Computed values

Calculations on Cu1 Ge1 Se7 Y3 (P63) with r²SCAN yield an isochoric molar heat capacity at 50 K of 109 J/(mol K), an isochoric molar heat capacity at 100 K of 209 J/(mol K), an isochoric molar heat capacity at 200 K of 270 J/(mol K), an isochoric molar heat capacity at 298 K of 286 J/(mol K), an isochoric molar heat capacity at 600 K of 295 J/(mol K) and an isochoric molar heat capacity at 1000 K of 298 J/(mol K).
Calculations on Co1 Cu1 (R-3m) with r²SCAN yield an energy above the convex hull of 40 meV/atom, a cohesive energy of 4.27 eV/atom, a N(EF) of 0.53 per eV per atom, an unenhanced Sommerfeld coefficient γ of 2.50 mJ/(mol K²) and a theoretical density of 9.16 g/cc.